First-principles data

Crystal & Symmetry & Theory & Result \\
\hline
Zn2ZrGeN4 & Pm & r2SCAN & total magnetic moment 0.00 μB per formula unit \\
RbNaZnTe₂ & Cmc2₁, orthorhombic & r2SCAN+rVV10 & total spin moment per formula unit 0.00 μB \\